tetragonal ordered Mg<sub>0.5</sub>Zn<sub>0.5</sub>S [P-4m2], H<sub>i</sub> center, Δμ at the growth limit of lowest defect ΔH<sub>f</sub> / r2SCAN with HSE06 band edges / defect formation energy at mid-gap 1.79 eV
trigonal zinc monosulfide [P3m1], S<sub>i</sub> center, Δμ at the growth limit of lowest defect ΔH<sub>f</sub> / r2SCAN with HSE06 band edges / defect formation energy at mid-gap 2.25 eV
YNiSb [F-43m], As on Sb's site, in the growth that favours it most / r2SCAN with HSE06 band edges / defect formation energy at mid-gap 0.67 eV
tetragonal CsAg<sub>5</sub>Te<sub>3</sub> [P4<sub>2</sub>/mnm], Sr<sub>Ag</sub> center, at (0.18, 0.82, 0), Wyckoff 4g, synthesis conditions most conducive to this defect / r2SCAN+rVV10 with HSE06 band edges / defect formation energy at mid-gap 1.39 eV
monoclinic Ag<sub>3</sub>BiCd<sub>2</sub>O<sub>6</sub> [C2/m], V<sub>Bi</sub> center, in equilibrium with the host's decomposition products / r2SCAN with HSE06 band edges / defect formation energy at mid-gap 6.48 eV
cubic ordered Cd<sub>0.75</sub>Zn<sub>0.25</sub>S [P-43m], Pr<sub>Cd</sub> center, Δμ at the growth limit of lowest defect ΔH<sub>f</sub> / r2SCAN with HSE06 band edges / defect formation energy at mid-gap 0.59 eV
tetragonal Li<sub>2</sub>SrGeS<sub>4</sub> [I-42m], V<sub>Ge</sub> center, Δμ at the growth limit of lowest defect ΔH<sub>f</sub> / r2SCAN with HSE06 band edges (remark: further charges may be stable) / defect formation energy at mid-gap 2.42 eV
Ag2ZnSnS4 [I-4], S vacancy, in the growth that favours it most / r2SCAN with HSE06 band edges (remark: further charges may be stable) / defect formation energy at mid-gap 1.35 eV